Calculated properties

* dolomite (calcium magnesium carbonate): r2SCAN crystal density 2.88 g/cm^3, formation energy ΔE_cp relative to the most competing phases -6 meV per atom, cohesive energy per atom 5.93 eV atom⁻¹; vs measured: density = 2.8 g/cm³ (dolomite)
* dittmarite-type KMnPO4·H2O: r²SCAN+U (remark: elastically unstable) crystal density 2.99 g/cm^3
* Ti10Ge5N18 in Cm, monoclinic: r2SCAN crystal density 5.20 g/cm^3, formation energy ΔE_cp relative to the most competing phases 88 meV per atom, cohesive energy per atom 5.79 eV atom⁻¹, electronic DOS g(E_F) 0.15 per eV per atom
* Cu2NiZr in P4/mmm, tetragonal: r2SCAN crystal density 8.15 g/cm^3, formation energy ΔE_cp relative to the most competing phases 286 meV per atom, cohesive energy per atom 4.52 eV atom⁻¹, electronic DOS g(E_F) 0.85 per eV per atom